First-principles data

formula & symmetry & system & method & remark & highest zone-center phonon frequency [cm⁻¹] \\
\hline
SnHfS$_{3}$Se & Pm, #6 & - & rev-vdW-DF2 & without LO-TO splitting & 311 \\
Ga$_{2}$FeSi & P6$_{3}$/mmc, #194 & - & DFT-r2SCAN & without LO-TO splitting & 380 \\
GaAuSe$_{2}$ & I$\bar{4}$2d, #122 & - & DFT (LDA) & without LO-TO splitting & 240 \\
In$_{2}$NiPd & Fm$\bar{3}$m, #225 & - & DFT-PBEsol & without LO-TO splitting & 160 \\
IrLa$_{2}$Ca & R3m, #160 & pressure: 6 GPa & DFT-r2SCAN & without LO-TO splitting & 160 \\
ordered In$_{0.5}$Ga$_{0.25}$Al$_{0.25}$P$_{0.75}$Sb$_{0.25}$ & Cm, #8 & under biaxial strain of -1% in the (001) plane & DFT-PBEsol & without LO-TO splitting & 389 \\
Y3Hg2Ga & P4/mmm & on the lattice of Y3Au2Ga & PET-OMat-S (machine-learned potential) & without LO-TO splitting & 166 \\
hcp ruthenium & P6$_{3}$/mmc, #194 & under biaxial strain of -0.8% in the (0001) plane & EAM (force field) & without LO-TO splitting & 323 \\
PbBaGe$_{2}$O$_{6}$ & Fm$\bar{3}$m, #225 & - & DFT-PBEsol & without LO-TO splitting & 702 \\
Cs$_{2}$Ca$_{2}$SbBi & P4mm, #99 & - & DFT-PBEsol & without LO-TO splitting & 187 \\
Mo$_{2}$TiWS$_{8}$ & P$\bar{6}$m2, #187 & - & r2SCAN+D3(BJ) & without LO-TO splitting & 466 \\
NiBa$_{2}$SbO$_{6}$ & Fm$\bar{3}$m, #225 & - & PET-OMat-S (machine-learned potential) & without LO-TO splitting & 637 \\